Computed values

Formula	Symmetry	System	Method	Remark	Result
Na2CN2	C2/m	(001) surface, ending in Na over N, from the bulk band edges	DFT-HSE06	-	surface ionization potential 3.96 eV
BiCr(PO4)2	P-3m1	-	r2SCAN+U	-	E above hull 67 meV per atom; theoretical density 5.07 g/cm3; spin-orbit-corrected formation energy per atom -2.214 eV per atom
Ag3SbS4	I-42m	V_S, at the defect's most favorable μ limit	r2SCAN with HSE06 band edges	further charges may be stable	defect formation energy at the valence band maximum (q = 0) 0.58 eV
2H-tungsten disulphide	P63/mmc	Bi_S	r2SCAN+rVV10, against HSE06's band edges	-	acceptor transition level relative to the valence band maximum 0.30 eV; ionization energy of the deepest defect level, measured from the nearer band edge 0.30 eV
cubic Laves phase CaPd2	-	-	DFT-r2SCAN	-	plasma frequency ω_p 3.8 eV; rms Fermi velocity 0.41 ×10⁶ m/s; logarithmic moment ω_ln of the Eliashberg function 11 meV; λ-weighted rms phonon frequency √⟨ω²⟩ 13 meV; EPC constant λ × second moment of the phonon energy ⟨ω²⟩ 40 meV²; phonon energy at which the cumulative electron-phonon coupling λ(ω) reaches half its total 10 meV
F-43m GaP(110) on I-42d CuGaS2(110)	-	-	r2SCAN+rVV10	-	interfacial work of separation 1.69 J/m^2; minimum film–substrate interatomic distance 2.22 Å; interface dipole energy -0.11 eV
Rh3Ir2Pt4	C2/m	-	DFT-r2SCAN	-	shortest Ir–Pt distance 2.69 Å; shortest Rh–Ir distance 2.69 Å; nearest-neighbour Rh–Rh distance 2.70 Å
Ni3AlO6	P-3m1	-	DFT-r2SCAN	the magnetic order is undecided	net magnetic moment μ 0.30 Bohr magnetons per atom
BiPt2Te3	P-3m1	wavelength: 633, thickness: 10	r2SCAN+rVV10	-	b* (yellowness/blueness) -1; CIELAB chroma 1; flat-surface solar absorptance 36 %; T_vis (daylight, 10 nm thick film) 21 %; hyperbolic bandwidth 0.00 eV; ΔR between polarizations at 633 nm 3 points
Al3Sc(111)/Si-terminated Ti3SiC2(0001) (312 MAX type) stack	-	-	r2SCAN+rVV10	-	interfacial work of separation 2.55 J/m^2; W_ad (capped at 2γ_metal) 2.55 J/m^2; wetting angle θ 45 °; interfacial distance 2.19 Å
Ti4InGaN2	P-6m2	-	DFT-r2SCAN	-	shear elastic modulus 110 GPa; E 269 GPa; Poisson ratio 0.22; theoretical density 6.17 g/cm3; bulk modulus 163 GPa; universal anisotropy index A^U 0.05
MgCr4O8	R-3m	-	r2SCAN+U	-	current spin polarisation P -29 %